r²SCAN+U gives LiU3O8 (No. 38) (remark: without LO-TO splitting) a highest zone-center phonon frequency of 717 cm⁻¹.

r²SCAN+rVV10 gives CsK2BiI6 (R3) an energy above hull of 63 meV/atom, a cohesive energy of 2.59 eV/atom, a density of 3.96 g/cm³ and a formation energy with spin-orbit coupling of -1.160 eV/atom.

r²SCAN+U gives Na4MgNi4O10 (No. 1) a mean electron effective mass of 2.00 electron masses.

r²SCAN predicts that CdHgZn3S5 (Imm2) has a formation energy of -0.79 eV per atom.

r²SCAN+U predicts that Rb2CoAuO4 (No. 38) has an electron mass (along a) of 7.4 m_e, an electron mass (along c) of 9.3 m_e and an electron mass (along b) of 13 m_e.

r²SCAN predicts that the (010) surface plane of La(SO4)Cl (No. 14) (terminated by O (out of SO2) over Cl, SO (out of SO2), O, O, La, La, O, O and SO2) has an outer atoms move out from slab middle (O) of -0.04 Å.

r²SCAN+rVV10 gives K2LiIn3I6 (No. 12) an electrons per atom (filled shells, K 3p) of 6.0, a band centre from the valence band top (filled shells, K 3p) of -13.59 eV, an electrons per atom (filled shells, In 5s) of 2.0, a band centre from the valence band top (filled shells, In 5s) of -2.84 eV, an electrons per atom (filled shells, In 5p) of 1.0 and an electrons per atom (filled shells, I 5p) of 5.5.

HSE06 predicts that the point defect Rb_Sm in RbSmO2 (No. 166) (remark: further charges may be stable; 4f levels left out) has a transition level above valence band (-1/-2) of 1.14 eV and a transition level below conduction band (-1/-2) of 3.79 eV.

r²SCAN predicts that Zn2Ti3O8 (P-1) (gap: G0W0, wavelength: 589, thickness: 500) has a calculated Kane energy of the transition across the least direct gap of 0.02 eV.

r²SCAN gives CuB2O4 (I-42d) a net magnetic moment of 0.10 μB per atom.

r²SCAN gives Mo5B6 (Cmmm) a formation energy of -0.46 eV per atom.

r²SCAN predicts that Ti5Te8 (No. 12) has a calculated band gap of 0.00 eV.